NaNbSe₂ (space group P6₃/mmc, hexagonal) was studied in r2SCAN, where its quadrupole coupling size (Nb) equals 30.9 MHz, its highest NQR line (Nb) equals 5.15 MHz, its field gradient Vzz (Se) equals -2.83 ×10²¹ V/m² and its field gradient's asymmetry (Se) equals 0.00.
TaRuIrGa (space group I4̄m2, tetragonal) was studied in r2SCAN, where its shear modulus equals 111 GPa, its Young's modulus equals 292 GPa, its Poisson ratio equals 0.32, its density equals 15.2 g/cm³, its hydrostatic bulk modulus equals 266 GPa and its universal anisotropy index equals 0.44.
PtAu₂ (space group P3̄m1, trigonal) was studied in r2SCAN, where its absorption of a small sphere in water (400 to 700 nm) equals 21 μm²/μm³ and its absorption of a small sphere in water (700 to 1350 nm) equals 4.1 μm²/μm³.
Within r2SCAN with HSE06 band edges, a Zr substitutional on Y in rhombohedral YOF (space group R3̄m, rhombohedral) (under the most favorable growth conditions for the defect) is found to have a formation energy with Fermi level at valence band top (charge +1) of -4.12 eV, a formation energy with Fermi level at valence band top (charge 0) of 1.40 eV, a formation energy with Fermi level at valence band top (charge -1) of 7.33 eV, a formation energy with Fermi level at valence band top (charge -2) of 13.64 eV and a formation energy with Fermi level at valence band top (charge -3) of 20.20 eV.
Pa₂O₂Se (space group P3̄m1, trigonal) was studied in r2SCAN, where its nearest neighbours (Pa–O) equals 2.32 Å and its nearest neighbours (Pa–Se) equals 2.98 Å.
Experiment gives ZnGeN2 (Pna21) a band gap of 3.4 eV (photoluminescence). Within r2SCAN, chalcopyrite ZnGeN₂ is found to have a calculated band gap of 2.04 eV.
Neptunium-237 Mössbauer spectra of Mg₃NpN₄ (space group I4/mmm, tetragonal) was studied in r2SCAN, where its isomer shift against NpAl2 (Np) equals -54 mm/s.
Holes in CsVO₃ (space group Pbcm, orthorhombic) was studied in r2SCAN+SOC (remark: The holes are so heavy that they may hop rather than move in bands, which the calculation assumes), where its Seebeck coefficient at 900 K (doping 1e+18 per cm³) equals 873 μV/K, its Seebeck coefficient at 900 K (doping 1e+19 per cm³) equals 675 μV/K, its Seebeck coefficient at 900 K (doping 1e+20 per cm³) equals 476 μV/K and its Seebeck coefficient at 900 K (doping 1e+21 per cm³) equals 276 μV/K.